r2SCAN+U gives rhombohedral BaC4Ni3O12 in R32 an energy above the convex hull of 66 meV per atom and a density of 4.29 g/cm3. r2SCAN+U predicts that triclinic CoEuO7P2 in P-1 has an energy above the convex hull of 15 meV per atom and a density of 4.92 g/cm3. r2SCAN+U gives tetragonal cobalt manganese gallium oxide CoMnGaO4 in P4122 an energy above the convex hull of 65 meV per atom and a density of 5.71 g/cm3. r2SCAN gives monoclinic O11Te4Tm2 in C2/c (remark: 4f levels left out) an energy above the convex hull of 0.0 meV per atom, a density of 7.08 g/cm3 and an energy of formation including the spin-orbit interaction of -2.007 eV/atom. r2SCAN gives monoclinic bismuth ruthenium selenide BiRuSe in P21/c an energy above the convex hull of 0.0 meV per atom, an E_coh of 4.00 eV/atom, a density of 10.15 g/cm3 and an energy of formation including the spin-orbit interaction of -0.269 eV/atom. r2SCAN+U predicts that KYbFeO3 in Cmcm has an energy above the convex hull of 154 meV per atom and a density of 5.29 g/cm3. r2SCAN gives orthorhombic intermetallic Rb3LiPb4 in Cmcm an energy above the convex hull of 0.0 meV per atom, an E_coh of 2.26 eV/atom, a density of 5.72 g/cm3 and an energy of formation including the spin-orbit interaction of -0.397 eV/atom. r2SCAN gives monoclinic C2O6RbSb in C2/c an energy above the convex hull of 18 meV per atom, an E_coh of 5.09 eV/atom, a density of 3.44 g/cm3 and an energy of formation including the spin-orbit interaction of -1.528 eV/atom. r2SCAN+rVV10 gives hexagonal vanadium(IV) sulfide (VS2) in P63mc an energy above the convex hull of 13 meV per atom, an E_coh of 4.75 eV/atom and a density of 3.62 g/cm3. r2SCAN+rVV10 predicts that Rb2CuCl4 in P4/mmm has an energy above the convex hull of 29 meV per atom, an E_coh of 3.24 eV/atom and a density of 2.83 g/cm3. r2SCAN+rVV10 predicts that orthorhombic As4GeSr3 in Pnma has an energy above the convex hull of 66 meV per atom, an E_coh of 3.75 eV/atom and a density of 4.85 g/cm3. r2SCAN predicts that orthorhombic barium cadmium gallium oxide BaCdGa4O8 in Imm2 has an energy above the convex hull of 22 meV per atom, an E_coh of 4.80 eV/atom and a density of 5.69 g/cm3. r2SCAN gives cubic copper tin tungsten selenide Cu6SnWSe8 in F-43m an energy above the convex hull of 0.0 meV per atom, an E_coh of 3.80 eV/atom, a density of 6.07 g/cm3 and an energy of formation including the spin-orbit interaction of -0.369 eV/atom. r2SCAN predicts that monoclinic magnesium aluminum oxide MgAl6O10 in Cm has an energy above the convex hull of 38 meV per atom, an E_coh of 6.29 eV/atom and a density of 3.63 g/cm3. r2SCAN+rVV10 gives triclinic C7H11N3O2S in P-1 an energy above the convex hull of 194 meV per atom, an E_coh of 4.53 eV/atom and a density of 1.57 g/cm3. r2SCAN gives orthorhombic cesium rubidium fluoride Cs2RbF3 in Immm an energy above the convex hull of 7 meV per atom, an E_coh of 3.65 eV/atom and a density of 4.42 g/cm3. r2SCAN gives Sr3Mo2N6 in Imm2 an energy above the convex hull of 0.0 meV per atom, an E_coh of 5.10 eV/atom and a density of 5.09 g/cm3. r2SCAN predicts that rhombohedral gold scandium oxide AuScO2 in R-3m has an energy above the convex hull of 18 meV per atom, an E_coh of 5.71 eV/atom, a density of 8.24 g/cm3 and an energy of formation including the spin-orbit interaction of -2.422 eV/atom. r2SCAN predicts that monoclinic sodium neptunium oxide Na5NpO6 in C2/m has an energy above the convex hull of 0.0 meV per atom, an E_coh of 4.50 eV/atom, a density of 4.83 g/cm3 and an energy of formation including the spin-orbit interaction of -2.306 eV/atom. r2SCAN predicts that Sr10MgRu4O20 in I4/m has an energy above the convex hull of 0.0 meV per atom, an E_coh of 5.38 eV/atom and a density of 5.63 g/cm3.